crystal; space group; functional; electronic density of states at the Fermi level N(EF) [per eV per atom]
ScRhBi; F-43m; DFT (r2SCAN); 0.86
YPd₅P₂; Immm, No. 71; DFT (r2SCAN); 0.50
Sr₂ScPt₄Al₃; P4̄m2, No. 115; DFT (r2SCAN); 0.49
ScNi₉Sn₂; P4/mmm, No. 123; DFT (r2SCAN); 0.61
NaAg₂US₄; I4̄m2, No. 119; DFT (r2SCAN); 0.078
BaCa4Pd2; Ima2; DFT (r2SCAN); 0.66
RhPd₅Pt₄; C2/m, No. 12; DFT (r2SCAN); 1.36
Pd₃AgAu₄; C2/m, No. 12; DFT (r2SCAN); 0.33